Computed values

We ran r2SCAN+U on BiCrNbO6 (Cmm2, no. 35) and found that its 50 K vibrational entropy is 12.6 J/(mol K), its 100 K vibrational entropy is 43.2 J/(mol K), its 200 K vibrational entropy is 113.4 J/(mol K), its 298 K vibrational entropy is 175.5 J/(mol K), its 600 K vibrational entropy is 311.4 J/(mol K) and its 1000 K vibrational entropy is 421.2 J/(mol K).
When TlErTe2 (R-3m, no. 166) is calculated with r2SCAN+rVV10, the 50 K vibrational entropy is 46.8 J/(mol K), the 100 K vibrational entropy is 100.4 J/(mol K), the 200 K vibrational entropy is 164.8 J/(mol K), the 298 K vibrational entropy is 203.6 J/(mol K), the 600 K vibrational entropy is 272.8 J/(mol K) and the 1000 K vibrational entropy is 323.6 J/(mol K).
When CdGaSbTe (R3m, no. 160) is calculated with r2SCAN+rVV10, the 50 K vibrational entropy is 34.4 J/(mol K), the 100 K vibrational entropy is 76.0 J/(mol K), the 200 K vibrational entropy is 134.8 J/(mol K), the 298 K vibrational entropy is 172.8 J/(mol K), the 600 K vibrational entropy is 241.2 J/(mol K) and the 1000 K vibrational entropy is 291.6 J/(mol K).
When HgSnS (P21/m, no. 11) is calculated with r2SCAN+rVV10, the 50 K vibrational entropy is 42.0 J/(mol K), the 100 K vibrational entropy is 76.5 J/(mol K), the 200 K vibrational entropy is 121.5 J/(mol K), the 298 K vibrational entropy is 149.7 J/(mol K), the 600 K vibrational entropy is 201.0 J/(mol K) and the 1000 K vibrational entropy is 239.1 J/(mol K).
We ran r2SCAN+rVV10 on Ca4Sb2Te (I-42d, no. 122) and found that its 50 K vibrational entropy is 34.3 J/(mol K), its 100 K vibrational entropy is 103.6 J/(mol K), its 200 K vibrational entropy is 205.8 J/(mol K), its 298 K vibrational entropy is 271.6 J/(mol K), its 600 K vibrational entropy is 391.3 J/(mol K) and its 1000 K vibrational entropy is 480.2 J/(mol K).
We ran DFT (r2SCAN) on ScAl3N4 (Cm, no. 8) and found that its 50 K vibrational entropy is 1.6 J/(mol K), its 100 K vibrational entropy is 12.8 J/(mol K), its 200 K vibrational entropy is 51.2 J/(mol K), its 298 K vibrational entropy is 93.6 J/(mol K), its 600 K vibrational entropy is 202.4 J/(mol K) and its 1000 K vibrational entropy is 296.8 J/(mol K).
When Pb2VO2F5 (P-1, no. 2) is calculated with DFT (r2SCAN), the 50 K vibrational entropy is 41 J/(mol K), the 100 K vibrational entropy is 104 J/(mol K), the 200 K vibrational entropy is 212 J/(mol K), the 298 K vibrational entropy is 292 J/(mol K), the 600 K vibrational entropy is 450 J/(mol K) and the 1000 K vibrational entropy is 573 J/(mol K).
We ran r2SCAN+U on TaVO4 (I41md) and found that its 50 K vibrational entropy is 6.0 J/(mol K), its 100 K vibrational entropy is 23.4 J/(mol K), its 200 K vibrational entropy is 67.2 J/(mol K), its 298 K vibrational entropy is 107.4 J/(mol K), its 600 K vibrational entropy is 196.2 J/(mol K) and its 1000 K vibrational entropy is 268.8 J/(mol K).
When HfS2 (R-3m, no. 166) is calculated with r2SCAN+rVV10, the 50 K vibrational entropy is 11.4 J/(mol K), the 100 K vibrational entropy is 29.7 J/(mol K), the 200 K vibrational entropy is 63.9 J/(mol K), the 298 K vibrational entropy is 89.7 J/(mol K), the 600 K vibrational entropy is 139.2 J/(mol K) and the 1000 K vibrational entropy is 176.7 J/(mol K).
When InTeI (P21/c, no. 14) is calculated with r2SCAN+rVV10, the 50 K vibrational entropy is 38.7 J/(mol K), the 100 K vibrational entropy is 75.6 J/(mol K), the 200 K vibrational entropy is 122.1 J/(mol K), the 298 K vibrational entropy is 150.9 J/(mol K), the 600 K vibrational entropy is 202.8 J/(mol K) and the 1000 K vibrational entropy is 240.6 J/(mol K).
When Ba2Cu2P2Te2O13 (C2/c) is calculated with DFT (r2SCAN), the 50 K vibrational entropy is 50 J/(mol K), the 100 K vibrational entropy is 149 J/(mol K), the 200 K vibrational entropy is 323 J/(mol K), the 298 K vibrational entropy is 462 J/(mol K), the 600 K vibrational entropy is 766 J/(mol K) and the 1000 K vibrational entropy is 1016 J/(mol K).
We ran r2SCAN+rVV10 on C3H6LiO7P (P-1, no. 2) and found that its 50 K vibrational entropy is 20 J/(mol K), its 100 K vibrational entropy is 63 J/(mol K), its 200 K vibrational entropy is 146 J/(mol K), its 298 K vibrational entropy is 218 J/(mol K), its 600 K vibrational entropy is 401 J/(mol K) and its 1000 K vibrational entropy is 578 J/(mol K).
When Cs2PtC2 (P-3m1) is calculated with DFT (r2SCAN), the 50 K vibrational entropy is 50.5 J/(mol K), the 100 K vibrational entropy is 97.0 J/(mol K), the 200 K vibrational entropy is 156.5 J/(mol K), the 298 K vibrational entropy is 196.5 J/(mol K), the 600 K vibrational entropy is 273.0 J/(mol K) and the 1000 K vibrational entropy is 333.0 J/(mol K).
We ran DFT (r2SCAN) on SmBS3 (Pna21, no. 33) and found that its 50 K vibrational entropy is 14.5 J/(mol K), its 100 K vibrational entropy is 43.0 J/(mol K), its 200 K vibrational entropy is 94.0 J/(mol K), its 298 K vibrational entropy is 132.5 J/(mol K), its 600 K vibrational entropy is 209.5 J/(mol K) and its 1000 K vibrational entropy is 270.5 J/(mol K).
We ran r2SCAN+rVV10 on Mg3TeSe2 (Cc) and found that its 50 K vibrational entropy is 29.4 J/(mol K), its 100 K vibrational entropy is 75.0 J/(mol K), its 200 K vibrational entropy is 151.2 J/(mol K), its 298 K vibrational entropy is 204.0 J/(mol K), its 600 K vibrational entropy is 304.2 J/(mol K) and its 1000 K vibrational entropy is 379.8 J/(mol K).
We ran r2SCAN+rVV10 on Ga7Te10 (R32, no. 155) and found that its 50 K vibrational entropy is 131 J/(mol K), its 100 K vibrational entropy is 308 J/(mol K), its 200 K vibrational entropy is 554 J/(mol K), its 298 K vibrational entropy is 714 J/(mol K), its 600 K vibrational entropy is 1005 J/(mol K) and its 1000 K vibrational entropy is 1221 J/(mol K).